Simulation summary

* rhombohedral Ga3In5Sr3BaGe15 in R3, #146: r²SCAN cell volume V (hexagonal axes) 4095 Å³, number of atoms in the cell 162, volume per atom 25.28 Å³
* monoclinic CuNiCo2 in Cm, #8: PBEsol cell volume V 85.49 Å³, number of atoms in the cell 8